DFT results

According to r2SCAN meta-GGA, MnNiRuZn (#99) has an average atomic basin volume of manganese from Bader analysis of 10.2 Å3, an average atomic basin volume of nickel from Bader analysis of 12.7 Å3, an average atomic basin volume of ruthenium from Bader analysis of 16.3 Å3 and an average atomic basin volume of zinc from Bader analysis of 11.3 Å3.
According to r2SCAN meta-GGA, ZrIr₆Ga₅ (#65) has an average atomic basin volume of zirconium from Bader analysis of 11.3 Å3, an average atomic basin volume of iridium from Bader analysis of 18.6 Å3 and an average atomic basin volume of gallium from Bader analysis of 10.4 Å3.